Computed values

copper sulfate in F-43m
functional: MACE-MPA-0 (machine-learned potential)
unit-cell volume (Z = 4): 490.1 Å³

AgSrBaB<sub>2</sub>S<sub>6</sub> in Cm
functional: r2SCAN
unit cell volume (22 atoms): 495.0 Å³
volume per atom: 22.50 Å³

ZnCd<sub>4</sub>STe<sub>4</sub> in R3m
functional: HSE06
unit cell volume (hexagonal axes): 959.2 Å³
number of atoms in the cell: 30

LuOF in R-3m
functional: PBEsol
volume of the conventional unit cell (hexagonal axes): 220.9 Å³
number of formula units Z: 6
volume per atom: 12.27 Å³

LuH2I in R-3m
functional: optB88-vdW
conventional cell volume (hexagonal axes): 401.7 Å³
number of formula units Z: 6
volume per atom: 16.74 Å³

BiAuSe<sub>2</sub> in R-3m
functional: PET-OMat-S (machine-learned potential)
unit-cell volume (hexagonal axes): 296.4 Å³
number of formula units Z: 3

AuPd<sub>2</sub>Hf in I4/mmm
functional: r2SCAN
volume of the conventional unit cell: 131.8 Å³
number of atoms in the cell: 8

RhIn6 in P4/mmm
functional: r2SCAN
volume of the unit cell: 167.1 Å³
number of formula units Z: 1